DFT results

With PBE0, we obtain for Sc5Ga3 (P63/mcm) a unit cell volume (16 atoms) of 338.1 Å³ and a volume per atom of 21.13 Å³.

Calculations on YRbTe2 (P-3m1) with SG4 yield a volume of the conventional unit cell (4 atoms) of 145.6 Å³ and a volume per atom of 36.40 Å³.